First-principles data

Sr5Te4Se (I4/mmm), mobile electrons
functional: HSE06 + SOC
S at carrier concentration 1e+18 cm⁻³ and T = 600 K: -566 μV/K
S at carrier concentration 1e+19 cm⁻³ and T = 600 K: -368 μV/K
S at carrier concentration 1e+20 cm⁻³ and T = 600 K: -182 μV/K
S at carrier concentration 1e+21 cm⁻³ and T = 600 K: -54 μV/K

BaAg2SnSe2S2 (C2), p-type transport
functional: r2SCAN + SOC
remark: The undoped crystal's own electrons and holes change the coefficient by 10 μV/K or more up to 10¹⁸ per cm³ at 900 K, and the second set's often at heavier doping and lower temperature too. Those values hang on the gap, and on giving electrons and holes the same relaxation time. r2SCAN usually makes a gap too narrow. HSE06 gives these bands a gap of 1.10 eV
S at carrier concentration 1e+18 cm⁻³ and T = 600 K: 475 μV/K
S at carrier concentration 1e+19 cm⁻³ and T = 600 K: 287 μV/K
S at carrier concentration 1e+20 cm⁻³ and T = 600 K: 118 μV/K

Na3P3O6N3H3·H2O (C2), electrons
functional: HSE06 + SOC
S at carrier concentration 1e+18 cm⁻³ and T = 600 K: -500 μV/K
S at carrier concentration 1e+19 cm⁻³ and T = 600 K: -304 μV/K
S at carrier concentration 1e+20 cm⁻³ and T = 600 K: -129 μV/K

CaTiO3 (Imma), holes
functional: r2SCAN + SOC
S at carrier concentration 1e+18 cm⁻³ and T = 600 K: 746 μV/K
S at carrier concentration 1e+19 cm⁻³ and T = 600 K: 548 μV/K
S at carrier concentration 1e+20 cm⁻³ and T = 600 K: 352 μV/K
S at carrier concentration 1e+21 cm⁻³ and T = 600 K: 175 μV/K

NaInSe2 (R-3m), mobile electrons
functional: r2SCAN + SOC
S at carrier concentration 1e+18 cm⁻³ and T = 600 K: -559 μV/K
S at carrier concentration 1e+19 cm⁻³ and T = 600 K: -362 μV/K
S at carrier concentration 1e+20 cm⁻³ and T = 600 K: -177 μV/K
S at carrier concentration 1e+21 cm⁻³ and T = 600 K: -57 μV/K

AgInTeSe (I2_12_12_1), p-type transport
functional: HSE06 + SOC
S at carrier concentration 1e+18 cm⁻³ and T = 600 K: 575 μV/K
S at carrier concentration 1e+19 cm⁻³ and T = 600 K: 379 μV/K
S at carrier concentration 1e+20 cm⁻³ and T = 600 K: 196 μV/K
S at carrier concentration 1e+21 cm⁻³ and T = 600 K: 73 μV/K

BaTiTeO6 (P312), mobile electrons
functional: HSE06 + SOC
S at carrier concentration 1e+18 cm⁻³ and T = 600 K: -595 μV/K
S at carrier concentration 1e+19 cm⁻³ and T = 600 K: -398 μV/K
S at carrier concentration 1e+20 cm⁻³ and T = 600 K: -211 μV/K
S at carrier concentration 1e+21 cm⁻³ and T = 600 K: -65 μV/K

Sc2GeO5 (C2/c), p-type transport
functional: r2SCAN + SOC
remark: The holes are so heavy that they may hop rather than move in bands, which the calculation assumes
S at carrier concentration 1e+18 cm⁻³ and T = 600 K: 774 μV/K
S at carrier concentration 1e+19 cm⁻³ and T = 600 K: 575 μV/K
S at carrier concentration 1e+20 cm⁻³ and T = 600 K: 377 μV/K
S at carrier concentration 1e+21 cm⁻³ and T = 600 K: 176 μV/K

NdPdBi (F-43m), p-type transport
functional: DFT-HSE06
S at carrier concentration 1e+18 cm⁻³ and T = 600 K: 144 μV/K
S at carrier concentration 1e+19 cm⁻³ and T = 600 K: 273 μV/K
S at carrier concentration 1e+20 cm⁻³ and T = 600 K: 129 μV/K

K2Zn(NH2)4 (potassium ammonozincate) (P-1), p-type transport
functional: HSE06 + SOC
S at carrier concentration 1e+18 cm⁻³ and T = 600 K: 713 μV/K
S at carrier concentration 1e+19 cm⁻³ and T = 600 K: 515 μV/K
S at carrier concentration 1e+20 cm⁻³ and T = 600 K: 318 μV/K
S at carrier concentration 1e+21 cm⁻³ and T = 600 K: 132 μV/K

SrPtGe (P2_13), mobile electrons
functional: HSE06 + SOC
S at carrier concentration 1e+18 cm⁻³ and T = 600 K: 13 μV/K
S at carrier concentration 1e+19 cm⁻³ and T = 600 K: 13 μV/K
S at carrier concentration 1e+20 cm⁻³ and T = 600 K: 13 μV/K
S at carrier concentration 1e+21 cm⁻³ and T = 600 K: 12 μV/K

Ag2HgGeTe3Se (Cm), mobile electrons
functional: HSE06 + SOC
S at carrier concentration 1e+18 cm⁻³ and T = 600 K: -340 μV/K
S at carrier concentration 1e+19 cm⁻³ and T = 600 K: -199 μV/K
S at carrier concentration 1e+20 cm⁻³ and T = 600 K: -106 μV/K